Simulation summary

r2SCAN shifted to the HSE06 gap run on sodium silver phosphide Na5AgP2 [P63/mmc] finished: theoretical absorption onset relative to the band gap = 0.51 eV, energy at which direct absorption first reaches 10 per micrometre = 2.25 eV, direct-transition absorption coefficient α(589 nm) = 4.7 per μm, theoretical maximum power conversion efficiency of a 0.5 μm thick solar cell from direct absorption = 20.3 %
r2SCAN+rVV10 shifted to the HSE06 gap run on silver bromide AgBr7 [P-1] finished: theoretical absorption onset relative to the band gap = 0.29 eV, energy at which direct absorption first reaches 10 per micrometre = 2.52 eV, direct-transition absorption coefficient α(589 nm) = 0.00 per μm, theoretical maximum power conversion efficiency of a 0.5 μm thick solar cell from direct absorption = 13.4 %
r2SCAN+U+rVV10 shifted to the HSE06 gap run on indium titanium vanadium iodide InTiVI6 [C2] finished: theoretical absorption onset relative to the band gap = 0.25 eV, energy at which direct absorption first reaches 10 per micrometre = 1.87 eV, direct-transition absorption coefficient α(589 nm) = 8.6 per μm, theoretical maximum power conversion efficiency of a 0.5 μm thick solar cell from direct absorption = 24.7 %
r2SCAN+U shifted to the HSE06 gap run on thallium tungsten fluoride Tl3WF6 [C2/m] finished: theoretical absorption onset relative to the band gap = 0.71 eV, energy at which direct absorption first reaches 10 per micrometre = 4.43 eV, direct-transition absorption coefficient α(589 nm) = 0.98 per μm, theoretical maximum power conversion efficiency of a 0.5 μm thick solar cell from direct absorption = 15.1 %
r2SCAN shifted to the HSE06 gap + SOC run on CdBiS2Cl [Pnma] finished: theoretical absorption onset relative to the band gap = 0.16 eV, energy at which direct absorption first reaches 10 per micrometre = 2.76 eV, direct-transition absorption coefficient α(589 nm) = 0.00 per μm, theoretical maximum power conversion efficiency of a 0.5 μm thick solar cell from direct absorption = 13.9 %
r2SCAN+U+rVV10 shifted to the HSE06 gap run on V3OI7 [P3m1] finished: theoretical absorption onset relative to the band gap = 0.00 eV, energy at which direct absorption first reaches 10 per micrometre = 1.32 eV, direct-transition absorption coefficient α(589 nm) = 9.3 per μm, theoretical maximum power conversion efficiency of a 0.5 μm thick solar cell from direct absorption = 32.9 %
r2SCAN+U shifted to the HSE06 gap run on magnesium niobium vanadium oxide MgNb4VO12 [P1] finished: theoretical absorption onset relative to the band gap = 0.07 eV, energy at which direct absorption first reaches 10 per micrometre = 2.02 eV, direct-transition absorption coefficient α(589 nm) = 12 per μm, theoretical maximum power conversion efficiency of a 0.5 μm thick solar cell from direct absorption = 26.9 %
r2SCAN+U shifted to the HSE06 gap run on Mn2Fe3Ti(PO4)6 [P1] finished: theoretical absorption onset relative to the band gap = 0.07 eV, energy at which direct absorption first reaches 10 per micrometre = 2.09 eV, direct-transition absorption coefficient α(589 nm) = 11 per μm, theoretical maximum power conversion efficiency of a 0.5 μm thick solar cell from direct absorption = 29.0 %
r2SCAN+rVV10 shifted to the HSE06 gap run on thallium cerium neodymium sulfide Tl3Ce2NdS6 [C2/m] (remark: 4f levels left out) finished: theoretical absorption onset relative to the band gap = 0.39 eV, energy at which direct absorption first reaches 10 per micrometre = 4.97 eV, direct-transition absorption coefficient α(589 nm) = 0.00 per μm, theoretical maximum power conversion efficiency of a 0.5 μm thick solar cell from direct absorption = 5.2 %
r2SCAN+rVV10 shifted to the HSE06 gap run on DyHoGeCl2 [P3m1] (remark: 4f levels left out) finished: theoretical absorption onset relative to the band gap = 0.54 eV, energy at which direct absorption first reaches 10 per micrometre = 0.96 eV, direct-transition absorption coefficient α(589 nm) = 38 per μm, theoretical maximum power conversion efficiency of a 0.5 μm thick solar cell from direct absorption = 5.6 %
r2SCAN shifted to the HSE06 gap run on CaLu2S4 [Pnma] finished: theoretical absorption onset relative to the band gap = 0.86 eV, energy at which direct absorption first reaches 10 per micrometre = 3.98 eV, direct-transition absorption coefficient α(589 nm) = 0.00 per μm, theoretical maximum power conversion efficiency of a 0.5 μm thick solar cell from direct absorption = 2.8 %
r2SCAN shifted to the HSE06 gap run on RbRuF5 [C2/c] finished: theoretical absorption onset relative to the band gap = 0.04 eV, energy at which direct absorption first reaches 10 per micrometre = 3.45 eV, direct-transition absorption coefficient α(589 nm) = 0.00 per μm, theoretical maximum power conversion efficiency of a 0.5 μm thick solar cell from direct absorption = 6.4 %